Calculated properties

tetragonal MgRh2Ta [P4/mmm, No. 123] was studied in hybrid DFT (HSE06) (remark: doubtful: it relaxed to a cell whose proportions differ from the given one's by over 8%), where its computed bandgap energy equals 0.00 eV.

Within r²SCAN+rVV10, amorphous (SnO2)0.817(In2O3)0.112(Ga2O3)0.071 (remark: a learned potential made the glass) is found to have a gravimetric density of 6.533 g/cm3, an elastic modulus of 126.652 GPa, an average number of nearest neighbors per cation of 5.706, a mean bond distance of 2.065 Å and a formation energy per atom (E_form) of -1.780 eV per atom.

Within r²SCAN+rVV10 with HSE06 band edges, cubic BAs (110) on an α-CaF2 (111) substrate is found to have a valence-band edge of BAs above that of CaF2 of 6.17 eV and a conduction-band edge of BAs above that of CaF2 of -1.57 eV.

Within DFT (r2SCAN), tetragonal Mo4Nb5 [I4/mmm, No. 139] is found to have a real part ε1 of the complex permittivity for 633 nm light of -2.2 and an imaginary permittivity ε″ at 633 nm of 26.

trigonal Cd3HgSe4 [P3m1, No. 156] was studied in PET-OMAD-S (machine-learned potential), where its average volume per atom equals 28.3 Å^3/atom.

Within DFT (r2SCAN), orthorhombic BCoO3 [Ama2, No. 40] (remark: without scattering by spins) is found to have a lattice thermal conductivity κa at 300 K from r2SCAN BTE calculations of 46.89 W/(m K), a lattice thermal conductivity along the b axis at 300 K (BTE, r2SCAN) of 22.35 W/(m K), a c-axis phonon thermal conductivity κph at T = 300 K (Boltzmann transport equation, r²SCAN meta-GGA) of 16.78 W/(m K), an isotropic average of the lattice thermal conductivity tensor at 300 K without isotopic disorder (phonon Boltzmann equation, r2SCAN meta-GGA) of 28.82 W/(m K) and a κL along the highest-κ direction at 300 K (r2SCAN, BTE) of 46.89 W/(m K).

Within DFT (r2SCAN), CaRuRhSi2 [I-4m2] is found to have a n(Ru 4d) per atom summed over filled states of 7.7, a barycentre of the filled part of the Ru 4d band referenced to the Fermi energy of -2.54 eV, a n(Rh 4d) per atom summed over filled states of 8.5, a barycentre of the filled part of the Rh 4d band referenced to the Fermi energy of -3.16 eV, a n(Si 3p) per atom summed over filled states of 2.9 and a barycentre of the filled part of the Si 3p band referenced to the Fermi energy of -3.60 eV.

Within r²SCAN+rVV10, triclinic MnH3C7O3 [P-1, No. 2] is found to have a mh at 3° to [100] of 14 m_e.